With r²SCAN, we obtain for orthorhombic SrCaAgAu (Amm2, orthorhombic) a bulk modulus of 40 GPa.
Calculations on tetragonal CeMnGe (P4/nmm, tetragonal) with r²SCAN yield a bulk modulus of 63 GPa.
Calculations on TiMnRhSi (F-43m) with r²SCAN yield a bulk modulus of 240 GPa.
With r²SCAN, we obtain for hexagonal Zr6MnSn2 (P-62m, hexagonal) a bulk modulus of 102 GPa.
Calculations on monoclinic Zr2SeS2 (C2/m, monoclinic) with GGA-PBEsol yield a bulk modulus of 80 GPa.
Calculations on tetragonal AgPbF4 (I4/mcm, tetragonal) with r²SCAN yield a bulk modulus of 67 GPa.
With r²SCAN, we obtain for Ni5S8 (F-43m) a bulk modulus of 89 GPa.
Calculations on trigonal BaCa2Sb2 (P-3m1, trigonal) with GGA-PBEsol yield a bulk modulus of 32 GPa.
Calculations on quadruple perovskite CeCu3Cr4O12 with r²SCAN+U yield a bulk modulus of 228 GPa.
Calculations on rhombohedral ScHf4N5 (R-3m, rhombohedral) with r²SCAN yield a bulk modulus of 267 GPa.
With r²SCAN, we obtain for ScCoGa2 (Cmcm) a bulk modulus of 120 GPa.
With r²SCAN, we obtain for tetragonal SmZn2Al2 (I4/mmm, tetragonal) a bulk modulus of 88 GPa.